| Formula | Space group | Method | Result |
|---|---|---|---|
| WO$_{3}$ | P2$_{1}$/c | r2SCAN | gap slope with pressure 74.4 meV/GPa; theoretical gap slope with log volume -2.95 eV; theoretical least direct gap slope with log volume -2.92 eV; hydrostatic bulk modulus 39.6 GPa |
| CsLaCdTe$_{3}$ | Cmcm | r2SCAN+rVV10 | nearest neighbours (Cd–Te) 2.81 Å; nearest neighbours (La–Te) 3.23 Å; nearest neighbours (Cs–Te) 3.81 Å |